HSE06 with spin–orbit coupling predicts that holes in Hf2Y2O5S2 (No. 139) has a maximum PF/τ at 300 K with a Seebeck coefficient of at least 100 μV/K in magnitude of 6.5 ×10¹⁰ W/(m K² s).
r2SCAN+rVV10 predicts that a film of In(110) on TlI(111) (remark: this method failed a lab check: work of separation) has a separation work of 0.40 J m⁻².
r²SCAN gives InNi4Sr (No. 216) a position of the reflectivity dip of 390 nm and a reflectance at the dip minimum of 35 %.
r²SCAN predicts that InAu3Ag4Ba2 (No. 115) has a formation energy of -0.4 eV per atom.
r²SCAN gives RuNiScP2 (No. 119) a V_zz at the P nucleus of 3.40 ×10²¹ V/m² and an EFG asymmetry (P) of 0.53.
r2SCAN+rVV10 gives Tl2PdAs4Se6S2 (Cm) a total magnetic moment per atom of 0.0 Bohr magnetons per atom.
LDA predicts that an Ag_Au[0] center in Ag2Au (No. 139) (27-atom supercell) has a density of states N(E) averaged over approximately E_F ± 0.4 eV of 0.276 states/eV per atom.
r²SCAN gives MgIn4Sn5 (P4/mmm) (remark: metallic, and in good metals electrons carry most of the heat) a B/G ratio of 9.21, a longitudinal wave velocity of 2.80 km/s, a transverse speed of sound of 0.86 km/s, an average sound velocity of 0.98 km/s, a Debye temp. of 98 K and a minimum lattice contribution to the thermal conductivity of 0.29 W m⁻¹ K⁻¹.